Calculated properties

r2SCAN+rVV10 run on triclinic Mo₂RhTe₄ (P1̄, no. 2) finished: unit-cell volume (63 atoms) = 1701 Å³
r²SCAN run on PtNi3Si4 (Pmc21) finished: volume of the unit cell = 203.7 Å³, number of atoms in the cell = 16
PET-OMat-S (machine-learned potential) run on trigonal LiNaS₂Zn (P3m1, no. 156) finished: cell volume (Z = 1) = 93.72 Å³
PBEsol+D3 run on monoclinic As₂MgP₂ (P2₁/c, no. 14) finished: unit cell volume = 209.3 Å³, number of formula units Z = 2
PET-OMat-S (machine-learned potential) run on wurtzite-derived GeMgN₂ finished: unit cell volume (Z = 4) = 193.4 Å³, volume per atom = 12.09 Å³
r2SCAN+rVV10 run on monoclinic AgH₃IN (P2₁/m, no. 11) finished: volume of the unit cell = 184.8 Å³, number of formula units Z = 2
PET-MAD-S 1.6 (machine-learned potential) run on monoclinic HfN₂Ti₂Zr (Pm, no. 6) finished: unit-cell volume (6 atoms) = 83.63 Å³, volume per atom = 13.94 Å³
r²SCAN run on monoclinic Dy₃PbPd₂Y₂ (C2/m, no. 12) finished: volume of the unit cell (32 atoms) = 838.1 Å³
PBEsol run on hexagonal BaNiS₃ (P6₃/mmc, no. 194) finished: cell volume V = 204.7 Å³, number of formula units Z = 2
r²SCAN run on Sr8Ni2GeSi (P-6m2) finished: unit cell volume (12 atoms) = 472.3 Å³
LDA run on tetragonal Se₂Sn (I4/mcm, no. 140) finished: conventional cell volume = 289.9 Å³, number of formula units Z = 4
WC run on orthorhombic GeO₄Sn (Pmmm, no. 47) finished: volume of the conventional unit cell = 134.9 Å³, number of formula units Z = 2
r²SCAN run on tetragonal Au₂La₅Sb (I4/mcm, no. 140) finished: volume of the unit cell = 989.8 Å³, number of formula units Z = 4
SG4 run on tetragonal AgCu₃Mo₂Nb₂ (P4mm, no. 99) finished: unit cell volume = 119.3 Å³, number of atoms in the cell = 8
r2SCAN+rVV10 run on Cs3SbS4 (I-43m) finished: conventional cell volume = 579.2 Å³, number of formula units Z = 2
HSE06 run on cubic AlMo (Fd3̄m, no. 227) finished: cell volume V = 235.6 Å³, number of formula units Z = 8
PBEsol run on K2CaSiO4 (I-42m) finished: unit cell volume (Z = 2) = 258.3 Å³
PBEsol run on CoZrF6 (I4/m) finished: conventional cell volume (16 atoms) = 256.0 Å³, volume per atom = 16.00 Å³
EAM (force field) run on orthorhombic Mo₂TaW₂ (Fmm2, no. 42) finished: unit cell volume = 322.4 Å³, number of atoms in the cell = 20, volume per atom = 16.12 Å³
r²SCAN run on LaPO (Cmcm) finished: conventional cell volume = 228.1 Å³, number of formula units Z = 4
PBEsol run on Ga4As3N (P-43m) finished: unit cell volume (8 atoms) = 154.9 Å³
SCAN run on cubic CrGa₄ (Im3̄m, no. 229) finished: unit cell volume (10 atoms) = 173.5 Å³
r²SCAN run on K2NaBO3 (C2) finished: cell volume = 430.6 Å³, number of formula units Z = 4
PET-OMat-S (machine-learned potential) run on tetragonal Pd₂Sn₂Y (P4/nmm, no. 129) finished: volume of the conventional unit cell (10 atoms) = 220.0 Å³